Computed values

compound & space group & functional & result \\
\hline
KHo(CO$_{3}$)$_{2}$ & C2/c & r2SCAN meta-GGA & root-mean-square displacement of potassium atoms along a at 298 K 0.117 angstrom; RMS atomic displacement (K, b axis, 298 K) 0.127 angstrom; r.m.s. amplitude of thermal vibration of K along the c-axis at T = 298 K 0.152 angstrom; root-mean-square displacement of holmium atoms along a at 298 K 0.081 angstrom; RMS atomic displacement (Ho, b axis, 298 K) 0.076 angstrom; r.m.s. amplitude of thermal vibration of Ho along the c-axis at T = 298 K 0.085 angstrom \\
Ti$_{4}$GeSi$_{7}$ & I2$_{1}$2$_{1}$2$_{1}$ & r2SCAN meta-GGA & root-mean-square displacement of silicon atoms along a at 298 K 0.078 angstrom; RMS atomic displacement (Si, b axis, 298 K) 0.065 angstrom; r.m.s. amplitude of thermal vibration of Si along the c-axis at T = 298 K 0.071 angstrom \\
Fe3AlC & R-3m & r2SCAN meta-GGA & r.m.s. amplitude of thermal vibration of Fe along the c-axis at T = 298 K 0.070 angstrom; u$_{rms}$ of Fe perpendicular to c at 298 K 0.070 angstrom; r.m.s. amplitude of thermal vibration of Al along the c-axis at T = 298 K 0.091 angstrom; u$_{rms}$ of Al perpendicular to c at 298 K 0.075 angstrom; r.m.s. amplitude of thermal vibration of C along the c-axis at T = 298 K 0.061 angstrom; u$_{rms}$ of C perpendicular to c at 298 K 0.062 angstrom \\
MnSn(BO3)2 & R-3 & r2SCAN+U & r.m.s. amplitude of thermal vibration of O along the c-axis at T = 298 K 0.088 angstrom; u$_{rms}$ of O perpendicular to c at 298 K 0.070 angstrom \\
Na$_{2}$Cu$_{3}$Ge$_{4}$O$_{12}$ & P$\bar{1}$ & r2SCAN meta-GGA & root-mean-square displacement of sodium atoms along a at 298 K 0.114 angstrom; RMS atomic displacement (Na, b axis, 298 K) 0.111 angstrom; r.m.s. amplitude of thermal vibration of Na along the c-axis at T = 298 K 0.132 angstrom; root-mean-square displacement of copper atoms along a at 298 K 0.088 angstrom; RMS atomic displacement (Cu, b axis, 298 K) 0.101 angstrom; r.m.s. amplitude of thermal vibration of Cu along the c-axis at T = 298 K 0.083 angstrom \\
Ca$_{3}$YRhO$_{6}$ & R$\bar{3}$c & r2SCAN meta-GGA & r.m.s. amplitude of thermal vibration of O along the c-axis at T = 298 K 0.076 angstrom; u$_{rms}$ of O perpendicular to c at 298 K 0.093 angstrom \\
HfGeS3 & Pnma & r2SCAN+rVV10 & root-mean-square displacement of hafnium atoms along a at 298 K 0.125 angstrom; RMS atomic displacement (Hf, b axis, 298 K) 0.079 angstrom; r.m.s. amplitude of thermal vibration of Hf along the c-axis at T = 298 K 0.116 angstrom; root-mean-square displacement of germanium atoms along a at 298 K 0.161 angstrom; RMS atomic displacement (Ge, b axis, 298 K) 0.133 angstrom; r.m.s. amplitude of thermal vibration of Ge along the c-axis at T = 298 K 0.189 angstrom \\
Ag$_{2}$AlF$_{5}$ & Immm & r2SCAN meta-GGA & root-mean-square displacement of silver atoms along a at 298 K 0.111 angstrom; RMS atomic displacement (Ag, b axis, 298 K) 0.126 angstrom; r.m.s. amplitude of thermal vibration of Ag along the c-axis at T = 298 K 0.134 angstrom; root-mean-square displacement of aluminum atoms along a at 298 K 0.078 angstrom; RMS atomic displacement (Al, b axis, 298 K) 0.092 angstrom; r.m.s. amplitude of thermal vibration of Al along the c-axis at T = 298 K 0.102 angstrom \\
ZnNi$_{9}$O$_{10}$ & P$\bar{1}$ & r2SCAN+U & root-mean-square displacement of oxygen atoms along a at 298 K 0.069 angstrom; RMS atomic displacement (O, b axis, 298 K) 0.069 angstrom; r.m.s. amplitude of thermal vibration of O along the c-axis at T = 298 K 0.069 angstrom \\
K$_{8}$Bi$_{2}$Se & Immm & r2SCAN+rVV10 & root-mean-square displacement of potassium atoms along a at 298 K 0.202 angstrom; RMS atomic displacement (K, b axis, 298 K) 0.213 angstrom; r.m.s. amplitude of thermal vibration of K along the c-axis at T = 298 K 0.212 angstrom; root-mean-square displacement of bismuth atoms along a at 298 K 0.130 angstrom; RMS atomic displacement (Bi, b axis, 298 K) 0.154 angstrom; r.m.s. amplitude of thermal vibration of Bi along the c-axis at T = 298 K 0.151 angstrom \\
La$_{2}$P$_{4}$O$_{13}$ (lanthanum tetraphosphate) & C2/c & r2SCAN meta-GGA & root-mean-square displacement of lanthanum atoms along a at 298 K 0.078 angstrom; RMS atomic displacement (La, b axis, 298 K) 0.075 angstrom; r.m.s. amplitude of thermal vibration of La along the c-axis at T = 298 K 0.073 angstrom; root-mean-square displacement of phosphorus atoms along a at 298 K 0.079 angstrom; RMS atomic displacement (P, b axis, 298 K) 0.082 angstrom; r.m.s. amplitude of thermal vibration of P along the c-axis at T = 298 K 0.075 angstrom \\
BaCaMg$_{2}$Ge$_{2}$ & P$\bar{3}$m1 & r2SCAN meta-GGA & r.m.s. amplitude of thermal vibration of Ge along the c-axis at T = 298 K 0.131 angstrom; u$_{rms}$ of Ge perpendicular to c at 298 K 0.091 angstrom \\
Ba$_{2}$YAg$_{5}$Se$_{6}$ & C2/m & r2SCAN+rVV10 & root-mean-square displacement of yttrium atoms along a at 298 K 0.099 angstrom; RMS atomic displacement (Y, b axis, 298 K) 0.095 angstrom; r.m.s. amplitude of thermal vibration of Y along the c-axis at T = 298 K 0.103 angstrom; root-mean-square displacement of selenium atoms along a at 298 K 0.108 angstrom; RMS atomic displacement (Se, b axis, 298 K) 0.109 angstrom; r.m.s. amplitude of thermal vibration of Se along the c-axis at T = 298 K 0.109 angstrom \\
α-zinc phosphide & - & r2SCAN meta-GGA & r.m.s. amplitude of thermal vibration of Zn along the c-axis at T = 298 K 0.133 angstrom; u$_{rms}$ of Zn perpendicular to c at 298 K 0.135 angstrom; r.m.s. amplitude of thermal vibration of P along the c-axis at T = 298 K 0.098 angstrom; u$_{rms}$ of P perpendicular to c at 298 K 0.099 angstrom \\
Pb2Ge(SeO3)4 & P21/c & r2SCAN meta-GGA & root-mean-square displacement of lead atoms along a at 298 K 0.113 angstrom; RMS atomic displacement (Pb, b axis, 298 K) 0.101 angstrom; r.m.s. amplitude of thermal vibration of Pb along the c-axis at T = 298 K 0.109 angstrom; root-mean-square displacement of germanium atoms along a at 298 K 0.079 angstrom; RMS atomic displacement (Ge, b axis, 298 K) 0.088 angstrom; r.m.s. amplitude of thermal vibration of Ge along the c-axis at T = 298 K 0.073 angstrom \\
wolframite-type ScNbO4 & P2/c & r2SCAN meta-GGA & root-mean-square displacement of scandium atoms along a at 298 K 0.069 angstrom; RMS atomic displacement (Sc, b axis, 298 K) 0.075 angstrom; r.m.s. amplitude of thermal vibration of Sc along the c-axis at T = 298 K 0.070 angstrom; root-mean-square displacement of niobium atoms along a at 298 K 0.064 angstrom; RMS atomic displacement (Nb, b axis, 298 K) 0.062 angstrom; r.m.s. amplitude of thermal vibration of Nb along the c-axis at T = 298 K 0.060 angstrom \\
Sr$_{2}$ZnAs$_{2}$ & Cmc2$_{1}$ & r2SCAN+rVV10 & root-mean-square displacement of arsenic atoms along a at 298 K 0.084 angstrom; RMS atomic displacement (As, b axis, 298 K) 0.096 angstrom; r.m.s. amplitude of thermal vibration of As along the c-axis at T = 298 K 0.103 angstrom \\
CaSn(H$_{2}$PO$_{2}$)$_{6}$ & R$\bar{3}$ & r2SCAN+rVV10 & r.m.s. amplitude of thermal vibration of P along the c-axis at T = 298 K 0.123 angstrom; u$_{rms}$ of P perpendicular to c at 298 K 0.145 angstrom; r.m.s. amplitude of thermal vibration of O along the c-axis at T = 298 K 0.135 angstrom; u$_{rms}$ of O perpendicular to c at 298 K 0.185 angstrom \\
CsSeCN (cesium selenocyanate) & Pnma & r2SCAN+rVV10 & root-mean-square displacement of cesium atoms along a at 298 K 0.191 angstrom; RMS atomic displacement (Cs, b axis, 298 K) 0.165 angstrom; r.m.s. amplitude of thermal vibration of Cs along the c-axis at T = 298 K 0.183 angstrom; root-mean-square displacement of carbon atoms along a at 298 K 0.176 angstrom; RMS atomic displacement (C, b axis, 298 K) 0.161 angstrom; r.m.s. amplitude of thermal vibration of C along the c-axis at T = 298 K 0.167 angstrom \\